Computed values

Formula & Symmetry & System & Functional & Remark & Result \\
\hline
trigonal In2B4As3Sb3 & P3m1 & - & PET-MAD-S 1.6 (machine-learned potential) & - & K_0 81 GPa \\
rhombohedral Nb3O & R-3c & - & r2SCAN meta-GGA & - & imaginary part of the interband dielectric function at 0.5 eV 69; imaginary part of the interband dielectric function at 0.75 eV 54; imaginary part of the interband dielectric function at 1 eV 53; imaginary part of the interband dielectric function at 1.25 eV 34; imaginary part of the interband dielectric function at 1.5 eV 26; imaginary part of the interband dielectric function at 2 eV 28 \\
trigonal Ba8Ta7O24 & P3m1 & - & r2SCAN meta-GGA & - & Fermi-level density of states g(E_F) in the presence of SOC 0.11 per eV per atom \\
monoclinic TaVS4 & P2/m & - & r2SCAN+rVV10 & - & ρ 5.10 g/cc \\
Ba3SrLa2Te6 & C2/m & - & r2SCAN+rVV10 & - & single-crystal elastic constant C11 70.1 GPa; single-crystal elastic constant C12 20.9 GPa; single-crystal elastic constant C13 32.7 GPa; single-crystal elastic constant C22 70.4 GPa; single-crystal elastic constant C23 32.7 GPa; single-crystal elastic constant C33 61.0 GPa \\
Nd3CuSiS7 & P63 & - & r2SCAN meta-GGA & 4f levels left out & slope of E_g versus pressure -12.2 meV/GPa; calculated change in band gap per unit volumetric strain 0.87 eV; calculated logarithmic volume derivative of the minimum direct bandgap 0.31 eV; modulus of hydrostatic compression 71.7 GPa \\
RbCl & - & neutral Cl vacancy, rock-salt, charge 0, unpaired electrons: 1 & HSE06 hybrid DFT & this method missed its lab check & energy of formation taking half the total energy of an isolated Cl2 molecule as the reference 4.60 eV \\
hexagonal LaPdSn & P-62m & - & DFT-LDA & - & electronic density of states near the Fermi level (within about 0.2 eV) 0.309 states/eV per atom \\
rhombohedral La2SnF8 & R-3m & - & r2SCAN meta-GGA & - & formation energy per atom -3.87 eV/atom \\
hexagonal InN (10-10) on top of anosovite-type Ta3N5 (110) & - & - & r2SCAN+rVV10 with HSE06 band edges & - & barrier height for holes going from InN to Ta3N5 -0.07 eV; barrier height for electrons going from Ta3N5 to InN -1.62 eV \\
BaMn2Sn2 & I4/mmm & (101) surface, ending in half a plane of Ba over Mn & r2SCAN meta-GGA & - & mean in-plane tensile surface stress 0.2 N/m \\
tetragonal Rb2K2OI2 & I4/mmm & - & r2SCAN+rVV10 & - & EFG V_zz (Rb) -8.08 ×10²¹ V/m²; η of the EFG at Rb 0.00; magnitude of the Rb quadrupole coupling constant 26.1 MHz; highest-frequency Rb NQR line 13.0 MHz; EFG V_zz (K) -8.11 ×10²¹ V/m²; η of the EFG at K 0.08 \\
monoclinic Tl3Ca2NpSe6 & C2/m & - & r2SCAN+rVV10 & - & average Bader charge of Tl 0.57 e; average Bader charge of Ca 1.49 e; average Bader charge of Np 1.86 e; average Bader charge of Se -1.09 e \\
monoclinic Sr3CaIr2O9 & P21/c & - & r2SCAN meta-GGA & - & density of electronic states at ε_F 0.18 per eV per atom \\
triclinic BaAsSe2F & P-1 & - & r2SCAN+rVV10 shifted to the HSE06 gap & - & calculated energy difference ΔE (absorption onset minus band gap) 0.29 eV; direct-transition absorption onset at α = 10 × 10⁴ cm⁻¹ 2.76 eV; direct-transition absorption coefficient α(589 nm) 0.00 per μm; photovoltaic efficiency limit of a 0.5 μm film from direct optical transitions 12.8 % \\
cubic TaRu2Be & Fm-3m & Mössbauer signal from 99Ru nuclei & r2SCAN meta-GGA & - & isomer shift (IS) at the Ru site relative to Ru metal -0.18 mm/s; eQV_zz(Ru) 0.00 mm/s \\
tetragonal LaCuAuGe2(1 0 0) surface & I-4m2 & 10.7 Å slab & r2SCAN+rVV10+SOC & - & calculated band gap E_g 0.00 eV \\
orthorhombic SrLaZn4 & Pmmm & - & r2SCAN meta-GGA & - & imaginary part of the interband dielectric function at 0.5 eV 76; imaginary part of the interband dielectric function at 0.75 eV 51; imaginary part of the interband dielectric function at 1 eV 41; imaginary part of the interband dielectric function at 1.25 eV 28; imaginary part of the interband dielectric function at 1.5 eV 16; imaginary part of the interband dielectric function at 2 eV 8.4 \\
orthorhombic Sc18CO6N11 & Pmm2 & - & r2SCAN meta-GGA & - & minimum plasma energy over polarizations 4.38 eV; second-largest principal plasma energy ħω_p as a fraction of the largest 0.90; solar-weighted absorptance of a planar surface 48 %; visible light transmittance of a film 200 nm thick 21 %; plasmonic FOM (−Re ε/Im ε) at 555 nm 0.00; R(555 nm) 7 % \\
TlSn2Cl5 & I4/mcm & 119Sn Mössbauer spectrum & r2SCAN+rVV10 & - & isomeric shift of Sn referred to CaSnO3 or SnO2 4.03 mm/s; QS(Sn) -1.22 mm/s; EFG V_zz (Sn) 13.4 ×10²¹ V/m²; η of the EFG at Sn 0.79 \\
tetragonal Ti2WPt & P4/mmm & - & r2SCAN meta-GGA & - & width of the hyperbolic region 0.00 eV; mean interband ε″ (800–2500 nm) 42 \\
rhombohedral LaInPO & R-3m & 300 K & r2SCAN meta-GGA & - & κ_ph 8.9 W/(m·K); isotopically pure lattice thermal conductivity 8.9 W/(m·K); lattice contribution to the thermal conductivity with 100 nm grains 4.5 W/(m·K); lattice heat diffusivity 5.3 mm²/s; heat capacity at constant volume (C_v) 1.70 MJ/(m³ K); heat-capacity-weighted mean anharmonic linewidth relative to frequency (%) 1.6 \\
tetragonal Rb4AuO4(1 0 1) surface & I4/m & - & r2SCAN meta-GGA & - & VBM depth below vacuum 2.37 eV \\
tetragonal ZnSb2O4 & P42/mbc & - & r2SCAN meta-GGA & - & magnitude of the Sb quadrupole coupling constant 501 MHz; highest-frequency Sb NQR line 150 MHz \\